Q: What does DFT (r2SCAN) give for Y2Ru3Ge [R-3m]?
A: The site moments (Y) is -0.12 μB and the site moments (Ru) is 0.81 μB.

Task: estimate the DFT (r2SCAN) result for Ce2Sc2Si2C [I4/mmm].
Answer: site moments (Ce) 0.92 μB

Task: estimate the r2SCAN+U result for rhombohedral V3Tl2CsF12 [R-3m].
Answer: site moments (V) 1.52 μB

Task: estimate the r2SCAN+U result for trigonal UInTlCl6 [P-31c].
Answer: site moments (U) 1.89 μB